Crystal; Space group; System; Theory; Remark; Result
monoclinic AlGa2Te3; C2/m; substitutional Sb impurity at the Te site (Sb(Te)); r2SCAN+rVV10, against HSE06's band edges; -; "deepest defect level measured from the nearest band edge 0.47 eV; acceptor level above the VBM 0.47 eV; classical capture barrier height in the configuration coordinate diagram 2.10 eV; acceptor PL peak energy 1.25 eV"
ilmenite-type CuVO3; R-3; Lu on V's site; r2SCAN, against HSE06's band edges; -; deepest defect level measured from the nearest band edge 0.27 eV
orthorhombic ZnMg5N4; Pmmn; Zn self-interstitial (Zn(i)); a hydrogen-like model (on r2SCAN's band mass); a hydrogen-like estimate; deepest defect level measured from the nearest band edge 0.06 eV